Simulation summary

Calculations on RbCaIrH₆ (P3m1) (wavelength: 1064) with crystal optics for second-harmonic generation (r2SCAN's bands, shifted to HSE06's gap) yield a walk-off angle along the optimal phase-matching direction at 1064 nm of 4.8 deg, a birefringence value (Δn) at λ = 1064 nm of 0.152 and a shortest phase-matching SHG output wavelength of 283 nm.
With crystal optics for second-harmonic generation (r2SCAN's bands, shifted to HSE06's gap), we obtain for Y2(CO3)2(SO4) (Fdd2) (wavelength: 1064) a walk-off angle along the optimal phase-matching direction at 1064 nm of 1.3 deg, a birefringence value (Δn) at λ = 1064 nm of 0.051 and a shortest phase-matching SHG output wavelength of 284 nm.